r2SCAN meta-GGA gives InTiSe2 (space group P-6m2, no. 187) an energy above hull of 100 meV/atom, a cohesive energy of 3.96 eV/atom, a states at Fermi level of 0.27 per eV per atom, an unenhanced Sommerfeld coefficient of 2.60 mJ/(mol K²) and a density of 5.89 g/cm³.
r2SCAN+U predicts that MnPtAsO6 (space group C2/c) has an energy above hull of 50 meV/atom, a states at Fermi level of 0.04 per eV per atom, an unenhanced Sommerfeld coefficient of 0.90 mJ/(mol K²), a density of 7.53 g/cm³ and a formation energy with spin-orbit coupling of -1.328 eV/atom.
r2SCAN meta-GGA gives Li2MoO3(TeO3) (space group P21/c, no. 14) an isochoric heat capacity (50 K) of 29 J/(mol K), an isochoric heat capacity (100 K) of 76 J/(mol K), an isochoric heat capacity (200 K) of 148 J/(mol K), an isochoric heat capacity (298 K) of 186 J/(mol K), an isochoric heat capacity (600 K) of 228 J/(mol K) and an isochoric heat capacity (1000 K) of 241 J/(mol K).
r2SCAN meta-GGA gives Ca2YNbO6 (space group P21/c, no. 14) an isochoric heat capacity (50 K) of 29 J/(mol K), an isochoric heat capacity (100 K) of 86 J/(mol K), an isochoric heat capacity (200 K) of 163 J/(mol K), an isochoric heat capacity (298 K) of 200 J/(mol K), an isochoric heat capacity (600 K) of 235 J/(mol K) and an isochoric heat capacity (1000 K) of 244 J/(mol K).
r2SCAN meta-GGA predicts that Ta2NbW (space group P4/mmm, no. 123) has an energy above hull of 17 meV/atom, a cohesive energy of 7.62 eV/atom, a states at Fermi level of 1.07 per eV per atom, an unenhanced Sommerfeld coefficient of 10.08 mJ/(mol K²), a density of 15.24 g/cm³ and a formation energy with spin-orbit coupling of -0.040 eV/atom.
r2SCAN meta-GGA predicts that MgIn4Sn (space group C2/c) has a cohesive energy of 2.44 eV/atom, a states at Fermi level of 0.42 per eV per atom, an unenhanced Sommerfeld coefficient of 5.88 mJ/(mol K²), a density of 6.50 g/cm³ and a formation energy with spin-orbit coupling of -0.010 eV/atom.
r2SCAN meta-GGA predicts that Ni3Pd2In8 (space group Cmmm) has an energy above hull of 48 meV/atom, a cohesive energy of 3.48 eV/atom, a states at Fermi level of 0.43 per eV per atom, an unenhanced Sommerfeld coefficient of 13.1 mJ/(mol K²) and a density of 8.72 g/cm³.
r2SCAN meta-GGA gives WC-type VN an energy above hull of 0.0 meV/atom, a cohesive energy of 6.09 eV/atom, a states at Fermi level of 0.10 per eV per atom, an unenhanced Sommerfeld coefficient of 0.48 mJ/(mol K²) and a density of 6.36 g/cm³. Measurements on VN (B1, Fm-3m) find a Sommerfeld coefficient of 8.6 mJ/(mol K²) (low-temperature specific heat). Measurements on VN (NaCl type, Fm-3m) find a cohesive energy of 6.24 eV per atom. Measurements on VN (rocksalt, Fm-3m) find a density of 6.04 g/cm³ (X-ray density).
PBEsol+DMFT predicts that TaAlCo4 (space group F-43m, no. 216) (at the lattice parameters of TaNiCo4) has an electronic heat capacity coefficient γ of 24.570 mJ/(mol K²).
r2SCAN meta-GGA predicts that LaFe2Co2B (space group Cmm2) has an energy above hull of 175 meV/atom, a cohesive energy of 4.92 eV/atom, a states at Fermi level of 0.46 per eV per atom, an unenhanced Sommerfeld coefficient of 6.48 mJ/(mol K²) and a density of 7.70 g/cm³.
r2SCAN meta-GGA predicts that Cu5Sn4 with Pt substituted for 7 of the 15 Cu atoms has a volume change on forming from the elements of -7.04 %, a heat of formation of -0.358 eV/atom and an energy above competing phases of 0.034 eV/atom.
r2SCAN meta-GGA gives BaPtZn2 (space group Cmcm, no. 63) an energy above hull of 0.0 meV/atom, a cohesive energy of 3.27 eV/atom, a states at Fermi level of 0.44 per eV per atom, an unenhanced Sommerfeld coefficient of 4.12 mJ/(mol K²), a density of 8.22 g/cm³ and a formation energy with spin-orbit coupling of -0.583 eV/atom.